Simulation summary

Q: What does PET-MAD-S 1.6+D3(BJ) (machine-learned potential) give for Sc2In2Al2GaN7 (space group Cm)?
A: The conventional cell volume (Z = 2) is 293.9 Å³.

Task: estimate the DFT-PBEsol result for rhombohedral H₆K₂O₆Pb (space group R3̄) (remark: doubtful: it relaxed to a cell whose proportions differ from the given one's by over 8%).
Answer: conventional cell volume (hexagonal axes) 484.0 Å³, number of atoms in the cell 45 and volume per atom 10.75 Å³

Task: estimate the r2SCAN+D3(BJ) result for HfNbSnS6 (space group P-31c).
Answer: conventional cell volume 396.4 Å³ and number of atoms in the cell 18

Q: What does DFT-PBEsol give for triclinic Pd₅S (space group P1̄)?
A: The conventional cell volume is 86.53 Å³ and the number of atoms in the cell is 6.

Task: estimate the PBEsol+D3(BJ) result for tetragonal LiNaO₄Te (space group I4̄) (remark: doubtful: it relaxed to a cell whose proportions differ from the given one's by over 8%).
Answer: conventional cell volume 216.9 Å³ and number of formula units Z 2

Task: estimate the BLYP result for orthorhombic Hf₃Pt₅ (space group Pbam).
Answer: conventional cell volume 297.2 Å³ and number of atoms in the cell 16

Task: estimate the rev-vdW-DF2 result for PbGeSe3 (space group R3m).
Answer: conventional cell volume (hexagonal axes, Z = 3) 371.1 Å³

Q: What does PET-OMAD-S (machine-learned potential) give for cubic nickel monoaluminide (space group P2₁3)?
A: The conventional cell volume is 95.96 Å³, the number of atoms in the cell is 8 and the volume per atom is 12.00 Å³.

Task: estimate the GFN1-xTB (tight binding) result for tetragonal RuW₇ (space group P4̄m2).
Answer: conventional cell volume 138.6 Å³ and number of atoms in the cell 8

Q: What does DFT (r2SCAN) give for orthorhombic AlAsBiIn (space group I2₁2₁2₁)?
A: The conventional cell volume (16 atoms) is 480.2 Å³.

Task: estimate the PBE+rVV10L result for WC-type molybdenum mononitride.
Answer: conventional cell volume (2 atoms) 20.25 Å³ and volume per atom 10.12 Å³

Task: estimate the DFT-PBEsol result for BaPbHgO2Cl2 (space group Cm).
Answer: conventional cell volume (14 atoms) 318.7 Å³

Q: What does r2SCAN+rVV10 give for orthorhombic CoCuH₂O₄ (space group Pmc2₁)?
A: The conventional cell volume (16 atoms) is 120.2 Å³ and the volume per atom is 7.510 Å³.

Q: What does PET-MAD-S 1.6 (machine-learned potential) give for tetragonal Bi₂BrLaO₄ (space group P4/mmm)?
A: The conventional cell volume (8 atoms) is 148.8 Å³ and the volume per atom is 18.60 Å³.

Q: What does r2SCAN+D4 give for monoclinic BO₃Sb (space group Cc)?
A: The conventional cell volume is 268.2 Å³ and the number of atoms in the cell is 20.

Task: estimate the DFT (r2SCAN) result for orthorhombic SZnZr₃ (space group Cmcm).
Answer: conventional cell volume 394.4 Å³, number of formula units Z 4 and volume per atom 19.72 Å³